Computed values

formula  symmetry  method  result
SiHCl  No. 11  rev-vdW-DF2  cell volume V (Z = 2) 122.7 Å³
L12 Fe3Pd  Pm-3m  GGA-PBE  cell volume V (Z = 1) 52.11 Å³
ZnTiN2  I41/amd  GGA-PBEsol  cell volume V (Z = 4) 155.3 Å³
Cu2CoTi2  No. 139  r²SCAN  cell volume V (10 atoms) 130.6 Å³; volume per atom 13.06 Å³